1. Si4Ge3C (P-43m): PET-OMat-S (machine-learned potential) SiC–SiGe mixing energy (F-43m endmembers as reference) 251.9 meV atom⁻¹